Calculated properties

r2SCAN with HSE06 band edges gives triclinic BiZn2VO6 in P-1 (remark: only lower bounds) a p-type pinning level above the valence band edge of 1.26 eV and an n-type doping limit (E_CBM − EF) of 0.52 eV.
r2SCAN with HSE06 band edges predicts that trigonal BiB2O4F in P32 has a p-type pinning level above the valence band edge of 1.90 eV.